First-principles data

alpha-AgGaO2 (R-3m, No. 166) by r²SCAN => volume of the conventional unit cell (hexagonal axes) 144.4 Å³, number of formula units Z 3
Ta2O5 (Pmmn) by PBEsol => volume of the conventional unit cell 193.8 Å³, number of atoms in the cell 14
hexagonal CaMgPH (P63mc, No. 186) by r²SCAN => volume of the conventional unit cell (Z = 2) 149.2 Å³, volume per atom 18.65 Å³
rhombohedral AlB4P5 (R3m, No. 160) by r²SCAN => volume of the conventional unit cell (hexagonal axes, 30 atoms) 397.5 Å³
LiAg7 (Fm-3m) by PET-OMAD-S (machine-learned potential) => volume of the conventional unit cell 522.8 Å³, number of formula units Z 4
orthorhombic Ca2TaNbO4F2 (Pma2, No. 28) by r²SCAN => volume of the conventional unit cell 506.8 Å³, number of formula units Z 4
trigonal KGaO2 (P-3m1, No. 164) by PBEsol => volume of the conventional unit cell (Z = 1) 48.77 Å³
cubic LiScRh2 (Fm-3m, No. 225) by PBE => volume of the conventional unit cell (16 atoms) 236.2 Å³, volume per atom 14.76 Å³
NiWSb2 (P63/mmc) by BEEF-vdW => volume of the conventional unit cell (Z = 2) 154.5 Å³
monoclinic Na3DyY2S6 (C2/m, No. 12) by r²SCAN => volume of the conventional unit cell (24 atoms) 542.9 Å³
orthorhombic Mo3Al (Immm, No. 71) by PBE => volume of the conventional unit cell 124.4 Å³, number of formula units Z 2
MgCdSn2As4 (I-4) by PBEsol => volume of the conventional unit cell 444.5 Å³, number of formula units Z 2
D022 NbAl3 (I4/mmm, No. 139) by MACE-MPA-0 (machine-learned potential) => volume of the conventional unit cell 123.8 Å³, number of formula units Z 2
orthorhombic Rb3AgF4 (Immm, No. 71) by vdW-DF3-opt2 => volume of the conventional unit cell (Z = 2) 327.7 Å³
CsLaCu2P2 (P-3m1) by r²SCAN => volume of the conventional unit cell 140.6 Å³, number of atoms in the cell 6
E-phase TiNiSi by PBE => volume of the conventional unit cell (Z = 4) 158.6 Å³
rhombohedral Co3Ni2AgIn2 (R3m, No. 160) by BEEF-vdW => volume of the conventional unit cell (hexagonal axes, Z = 3) 347.5 Å³
cubic Ti4Ni3PtGe4 (P-43m, No. 215) by PBEsol => volume of the conventional unit cell (Z = 1) 183.5 Å³, volume per atom 15.30 Å³
GdIr3B2 (P6/mmm) by r²SCAN => volume of the conventional unit cell 80.34 Å³, number of atoms in the cell 6
monoclinic InGa2Al3N6 (Cm, No. 8) by PET-OMat-S (machine-learned potential) => volume of the conventional unit cell 283.8 Å³, number of formula units Z 2
full-Heusler Ni2HfSn (Fm-3m, No. 225) by r2SCAN+D3 => volume of the conventional unit cell 237.9 Å³, number of atoms in the cell 16
MgGe3S2Se2 (R-3m) by PBEsol => volume of the conventional unit cell (hexagonal axes) 482.2 Å³, number of formula units Z 3
InGa2BN4 (R3m) by optB88-vdW => volume of the conventional unit cell (hexagonal axes, Z = 3) 270.9 Å³
triclinic SrCaSnSiO4I2 (P-1, No. 2) by r²SCAN => volume of the conventional unit cell (20 atoms) 466.8 Å³
CdBO2(OH) (P21/c) by r²SCAN => volume of the conventional unit cell (24 atoms) 242.6 Å³
hexagonal SrHgO2 (P63/mmc, No. 194) by HSEsol => volume of the conventional unit cell 157.3 Å³, number of formula units Z 2
tetragonal AgMg2InTe4 (I-42m, No. 121) by r2SCAN+rVV10 => volume of the conventional unit cell (16 atoms) 537.8 Å³
SrMgSe2 (P4/mmm) by PBEsol => volume of the conventional unit cell 103.0 Å³, number of formula units Z 1
tetragonal TiWIr6 (P4/mmm, No. 123) by r2SCAN+rVV10 => volume of the conventional unit cell 114.7 Å³, number of atoms in the cell 8
tetragonal CsSrBi (P4/nmm, No. 129) by HSE06 => volume of the conventional unit cell (Z = 2) 303.9 Å³, volume per atom 50.65 Å³
Zr2ScRhCu2Al3 (Amm2) by MACE-MPA-0 (machine-learned potential) => volume of the conventional unit cell 308.9 Å³, number of formula units Z 2, volume per atom 17.16 Å³
orthorhombic Ti4Mo3Ga (Pmmm, No. 47) by r²SCAN => volume of the conventional unit cell (8 atoms) 125.7 Å³, volume per atom 15.71 Å³